Calculated properties

When ScZr₂As (space group No. 63) is calculated with DFT-r2SCAN, the volume is 21.1 Å³/atom.
We ran DFT-r2SCAN on FePd₃Pt₂ (space group No. 11) and found that its states at the Fermi level is 0.78 per eV per atom.
We ran DFT-HSE06 on the V_Sn defect in Ag₂HgSnTe₂S₂ (space group No. 5) and found that its transition level above valence band (+2/+1) is 0.63 eV, its transition level below conduction band (+2/+1) is 0.02 eV, its transition level above valence band (+1/0) is 0.65 eV and its transition level below conduction band (+1/0) is 0.00 eV.
When Pm-3m YbPd(110) on R-3c AlF3(10-14) is calculated with r2SCAN+rVV10 with HSE06 band edges (remark: this method failed a lab check: a barrier's change between two metals on one substrate), the electron barrier is 3.47 eV and the hole barrier is 7.28 eV.